First-principles data

Within DFT (PBE), delafossite InCuO₂ is found to have a M_tot per f.u. of 0.00 Bohr magnetons.